{"formula": "PtCuLa2O6", "sg": "P2_1/c, No. 14", "xc": "r2SCAN+U", "magnetization [T]": 0.092}
{"formula": "AlZrMn2", "sg": "Fm-3m, No. 225", "xc": "r2SCAN", "magnetization [T]": 1.03, "DOS spin polarization at E_F [%]": -26}
{"formula": "FeCoCaF6", "sg": "P4_2nm, No. 102", "xc": "r2SCAN+U", "magnetization [T]": 0.098}
{"formula": "Sn3EuCs4Se9", "sg": "R3, No. 146", "xc": "r2SCAN+rVV10", "magnetization [T]": 0.14}
{"formula": "Fe4MoTa", "sg": "F-43m, No. 216", "xc": "r2SCAN", "magnetization [T]": 1.43, "DOS spin polarization at E_F [%]": -6}
{"formula": "FeP2O7", "sg": "P2_1/c, No. 14", "xc": "r2SCAN+U", "magnetization [T]": 0.50, "DOS spin polarization at E_F [%]": -100}
{"formula": "barite-type europium(II) sulfate", "xc": "r2SCAN", "magnetization [T]": 1.06}
{"formula": "Ni5Lu", "sg": "P6/mmm, No. 191", "xc": "r2SCAN", "magnetization [T]": 0.29, "DOS spin polarization at E_F [%]": -52}
{"formula": "Zr3VZn8", "sg": "R3m", "xc": "r2SCAN", "magnetization [T]": 0.078, "DOS spin polarization at E_F [%]": 0.0}
{"formula": "Fe4Mn5O12", "sg": "P-1, No. 2", "xc": "r2SCAN+U", "magnetization [T]": 0.15}
{"formula": "NpTlRb2F8", "sg": "I-4m2, No. 119", "xc": "r2SCAN", "magnetization [T]": 0.10}
{"formula": "Na3LiU3S8", "sg": "R-3m", "xc": "r2SCAN", "magnetization [T]": 0.19}
{"formula": "PdNi9Mn2", "sg": "P4/mmm, No. 123", "xc": "r2SCAN", "magnetization [T]": 1.19, "DOS spin polarization at E_F [%]": -55}
{"formula": "MoYO3", "sg": "Pnma, No. 62", "xc": "r2SCAN+U", "magnetization [T]": 0.00, "min(E_non-FM) − E_FM [meV per magnetic atom]": -59}
{"formula": "CuLa6As2", "sg": "P-62m, No. 189", "xc": "r2SCAN+rVV10", "magnetization [T]": 0.019, "DOS spin polarization at E_F [%]": -5}
{"formula": "Cu2BaF8", "sg": "P-1, No. 2", "xc": "r2SCAN", "magnetization [T]": 0.30}
{"formula": "K2MgRh2O6", "sg": "R-3", "xc": "r2SCAN", "magnetization [T]": 0.16, "DOS spin polarization at E_F [%]": -100}
{"formula": "ThCe3K3Se8", "sg": "R-3m, No. 166", "xc": "r2SCAN+rVV10", "magnetization [T]": 0.023}
{"formula": "NaCe4N5", "sg": "C2/m", "xc": "r2SCAN", "magnetization [T]": 0.13, "DOS spin polarization at E_F [%]": 91}
{"formula": "Cu2BiF6", "sg": "C2/m, No. 12", "xc": "r2SCAN", "magnetization [T]": 0.091, "DOS spin polarization at E_F [%]": -100}
{"formula": "FeCrVTi", "sg": "P4mm, No. 99", "xc": "r2SCAN", "magnetization [T]": 0.26, "DOS spin polarization at E_F [%]": -61}
{"formula": "AgPdB2F8", "sg": "C2/m, No. 12", "xc": "r2SCAN", "magnetization [T]": 0.068}
{"formula": "RhCo3", "sg": "Pm-3m, No. 221", "xc": "r2SCAN", "magnetization [T]": 1.69, "DOS spin polarization at E_F [%]": -61}
{"formula": "CrScKCl6", "sg": "C2/c, No. 15", "xc": "r2SCAN+U+rVV10", "magnetization [T]": 0.19}